[PET-OMAD-S (machine-learned potential)] NbHfN₂ [P6̄m2, no. 187]: Hill-averaged shear modulus G_H = 137.9 GPa, aggregate Young's modulus Y (VRH) = 352.6 GPa, stiffness matrix element C11 = 459.6 GPa, stiffness matrix element C12 = 167.4 GPa, stiffness matrix element C13 = 167.3 GPa, stiffness matrix element C33 = 458.9 GPa
[PET-OMAD-S (machine-learned potential)] fluorite-type lutetium dihydride: Hill-averaged shear modulus G_H = 98.34 GPa, aggregate Young's modulus Y (VRH) = 227.1 GPa, stiffness matrix element C11 = 236.7 GPa, stiffness matrix element C12 = 46.00 GPa, stiffness matrix element C44 = 100.4 GPa, Poisson's ratio from the Hill-averaged bulk and shear moduli = 0.155
[LDA] ordered InP₀.₇₅Sb₀.₂₅ [P4̄3m, no. 215]: Hill-averaged shear modulus G_H = 29.16 GPa, aggregate Young's modulus Y (VRH) = 75.76 GPa, stiffness matrix element C11 = 88.94 GPa, stiffness matrix element C12 = 49.84 GPa, stiffness matrix element C44 = 38.12 GPa, Poisson's ratio from the Hill-averaged bulk and shear moduli = 0.299
[PET-OMAD-S (machine-learned potential)] sodium [P6₃/mmc, no. 194]: Hill-averaged shear modulus G_H = 2.74 GPa, aggregate Young's modulus Y (VRH) = 7.39 GPa, stiffness matrix element C11 = 11.84 GPa, stiffness matrix element C12 = 8.22 GPa, stiffness matrix element C13 = 4.11 GPa, stiffness matrix element C33 = 15.82 GPa [lab value: Na (bcc, Im-3m): shear modulus = 2.52 GPa, Young's modulus = 6.8 GPa (298 K)]
[PBEsol] ordered In₀.₅Al₀.₅N [R3m, no. 160], (0001) in-plane biaxial strain of -0.5%: Hill-averaged shear modulus G_H = 74.91 GPa, aggregate Young's modulus Y (VRH) = 195.5 GPa, stiffness matrix element C11 = 284.2 GPa, stiffness matrix element C12 = 108.7 GPa, stiffness matrix element C13 = 92.07 GPa
[PET-OMAD-S (machine-learned potential)] Cd4Te3Se [Cm]: Hill-averaged shear modulus G_H = 13.12 GPa, aggregate Young's modulus Y (VRH) = 35.68 GPa, highest Gamma-point phonon wavenumber of the calculated cell = 168.2 cm⁻¹, mixing enthalpy with respect to P63mc CdSe and P63mc CdTe = 11.55 meV/atom, Poisson's ratio from the Hill-averaged bulk and shear moduli = 0.359, v_L (polycrystal) = 3.214 km/s
[PET-OMAD-S (machine-learned potential)] CaNi2Si2 [I4/mmm]: Hill-averaged shear modulus G_H = 51.61 GPa, aggregate Young's modulus Y (VRH) = 133.6 GPa, stiffness matrix element C11 = 188.0 GPa, stiffness matrix element C12 = 41.47 GPa, stiffness matrix element C13 = 86.94 GPa, stiffness matrix element C33 = 169.1 GPa
[PET-OMAD-S (machine-learned potential)] AlRuTi₂ [P4/mmm, no. 123]: Hill-averaged shear modulus G_H = 50.32 GPa, aggregate Young's modulus Y (VRH) = 135.6 GPa, stiffness matrix element C11 = 180.5 GPa, stiffness matrix element C12 = 132.8 GPa, stiffness matrix element C13 = 132.3 GPa, stiffness matrix element C33 = 172.0 GPa